First-principles data

HSE06 predicts that BaErP2O8 (space group P-3m1) (remark: another spin order may be lower) has a net moment per formula unit of 4.00 μB.
r2SCAN+rVV10 gives MnCrTe2I (space group Pnma) a net magnetic moment per formula unit of 0.00 μB.